With r2SCAN+rVV10, we obtain for Cu₂Se [C2/m] an elastic constant (C46) of -5.7 GPa.
Calculations on conduction electrons in SbB₃O₆ [C2] with r2SCAN with spin–orbit coupling yield a Seebeck coefficient at 600 K (doping 1e+18 per cm³) of -580 μV/K, a Seebeck coefficient at 600 K (doping 1e+19 per cm³) of -383 μV/K, a Seebeck coefficient at 600 K (doping 1e+20 per cm³) of -195 μV/K and a Seebeck coefficient at 600 K (doping 1e+21 per cm³) of -66 μV/K.
With r2SCAN+U+rVV10, we obtain for the (101) surface of PdSc₄O₈ [Cmmm] a surface energy of 0.49 J/m².
Calculations on CuV₂O₆ [P-1] (under uniaxial strain of +1% in the [001] direction) with MACE-MPA-0+D3(BJ) (machine-learned potential) yield an energy relative to the unstrained cell of 0.214 meV/atom and a uniaxial stress, positive in tension of 0.563 GPa.
Calculations on Ba₃Ag₂Ga₉ [Immm] with r2SCAN yield a plasma frequency of 3.21 eV, a rms Fermi velocity of 5.48 ×10⁵ m/s, a resistivity times mean free path of 27.5 ×10⁻¹⁶ Ω m², a lowest plasma frequency of 2.79 eV, a highest plasma frequency of 3.44 eV and a resistivity times mean free path along best axis of 23.9 ×10⁻¹⁶ Ω m².
Calculations on the (001) surface of Mn₃Sn₂ [Pnma] with r2SCAN yield a work function of 4.25 eV.
With r2SCAN+rVV10, we obtain for Zr-Al-O glass (cation ratio Zr:Al = 70:30) (remark: a learned potential made the glass) a density of 4.94 g/cm³.
With HSE06, we obtain for Li₂CuTaS₄ [Pc] a computed smallest direct gap of 2.759 eV.
Calculations on MnFe₄SiB₂ [I4/mcm] with r2SCAN yield a mean Bader charge (Mn) of 0.56 e, a mean Bader charge (Fe) of 0.30 e, a mean Bader charge (Si) of -0.36 e and a mean Bader charge (B) of -0.70 e.
With r2SCAN+rVV10, we obtain for PtTe₂/PdSe₂ bilayer a binding energy of 16.26 meV/Å², a spacing of 3.359 Å and an interface dipole of -0.092 eV.
Calculations on Y(HCO2)3 [R3m] with r2SCAN yield a mean phonon frequency (Y) of 174 cm-1, a mean phonon frequency (H) of 1682 cm-1, a mean phonon frequency (C) of 920 cm-1 and a mean phonon frequency (O) of 495 cm-1.
With r2SCAN+rVV10, we obtain for 3R-WS₂ [R3m] a rms displacement along one axis at 298 K (W) of 0.063 Å and a rms displacement along one axis at 298 K (S) of 0.073 Å.
Calculations on Ta₃Nb₂W [P2₁/m] with r2SCAN yield a mean Bader basin volume (Ta) of 17.7 Å³, a mean Bader basin volume (Nb) of 16.4 Å³ and a mean Bader basin volume (W) of 20.1 Å³.
Calculations on Ba4RuIr2O10 [Cmc21] with r2SCAN yield an electrons per atom (filled shells, O 2p) of 5.0 and a band centre from the valence band top (filled shells, O 2p) of -3.89 eV.
With r2SCAN, we obtain for rhombohedral SrUO₄ a mean on site force constant (Sr) of 138 N/m, a mean on site force constant (U) of 522 N/m and a mean on site force constant (O) of 174 N/m.
Calculations on Sb₄As₂Se₃ [C2/m] with r2SCAN+rVV10 yield a volume of 27.7 Å³ per atom.
With HSE06 with spin–orbit coupling, we obtain for holes in K2ZnTe2 [Ibam] a Seebeck coefficient at 900 K (doping 1e+18 per cm³) of 715 μV/K, a Seebeck coefficient at 900 K (doping 1e+19 per cm³) of 517 μV/K, a Seebeck coefficient at 900 K (doping 1e+20 per cm³) of 320 μV/K and a Seebeck coefficient at 900 K (doping 1e+21 per cm³) of 130 μV/K.
Calculations on ZnV₃(P₂O₇)₂ [P2₁/c] with r2SCAN+U yield a mean Bader basin volume (Zn) of 10.5 Å³, a mean Bader basin volume (V) of 10.1 Å³, a mean Bader basin volume (P) of 2.8 Å³ and a mean Bader basin volume (O) of 13.4 Å³.
Calculations on Fe₆CoIr₅ [Immm] with r2SCAN yield a computed band gap of 0.00 eV.
Calculations on DyNiGa₂ [Cmcm] with r2SCAN yield a resistivity times mean free path along worst axis of 24.4 ×10⁻¹⁶ Ω m².
With r2SCAN, we obtain for the (0001) surface of Ir₂AlGe₂ [P-3m1] a work function of 4.81 eV.
With r2SCAN, we obtain for Y₃Ga₁₂Al [P4/mmm] a unscreened plasma energy of free electrons of 5.41 eV, a least unscreened plasma energy over polarisations of 4.20 eV, a lowest plasmon of 14.13 eV, a plasmonic quality −ε1/ε2 at 633 nm of 0.85, a sunlight absorbed by an opaque piece of 22 % and a daylight through a 10 nm film of 11 %.
Calculations on TlTbSe₂ [R-3m] with HSE06 yield a undoped Seebeck coefficient (c, 900 K) of 890 μV/K.
With r2SCAN, we obtain for La₂CoCuC [P4/mmm] a shear modulus of 38.6 GPa, a Young's modulus of 101 GPa, a Poisson ratio of 0.30, a density of 6.68 g/cm³, a hydrostatic bulk modulus of 84.1 GPa and a universal anisotropy index of 2.6.
Calculations on Ga₅As₃Se₃ [Pmm2] with r2SCAN+rVV10 and r2SCAN yield a largest longitudinal e of 0.25 C/m², a largest longitudinal d of 2.6 pC/N, a largest shear d of 5.3 pC/N, a size of hydrostatic d of 1.2 pC/N, a largest longitudinal g of 23.2 mV m/N and a largest thickness coupling k2 of 0.5 %.
Calculations on the (010) surface of TiV2O6 [Cm] with r2SCAN+U+rVV10 yield a surface energy of 1.04 J/m².
With r2SCAN, we obtain for PbSn₄Se₅ [C2/m] a lattice constant a of 14.19 Å, a lattice constant b of 4.277 Å, a lattice constant c of 10.48 Å, a density of 6.459 g/cm³, a mean distance to the nearest neighbour of 3.001 Å and a β of the conventional cell of 119.5 °.
Calculations on substitutional Li on the Be site in ordered BeTe₀.₅Se₀.₅ [I-42d] with r2SCAN with HSE06 band edges (remark: further charges may be stable) yield a transition level above valence band (0/-1) of 0.49 eV and a transition level below conduction band (0/-1) of 2.47 eV.
Calculations on K₂Cu₃P₄O₁₂F₄ [P2₁/c] with r2SCAN yield a rms displacement along one axis at 0 K (K) of 0.064 Å, a rms displacement along one axis at 0 K (Cu) of 0.048 Å, a rms displacement along one axis at 0 K (P) of 0.044 Å, a rms displacement along one axis at 0 K (O) of 0.063 Å and a rms displacement along one axis at 0 K (F) of 0.067 Å.
With r2SCAN+rVV10, we obtain for Li₂PbSnBr₆ [R3] a formation energy of -1.23 eV per atom.
With optB88-vdW, we obtain for GaNbO₄ [C2/m] (remark: doubtful: it includes the strain energy of another functional's geometry) a formation energy of -2.61 eV per atom.
With r2SCAN, we obtain for BaCu₂Zn₂As₃ [Cmcm] a nearest neighbours (Cu–As) of 2.45 Å, a nearest neighbours (Zn–As) of 2.49 Å and a nearest neighbours (Ba–As) of 3.31 Å.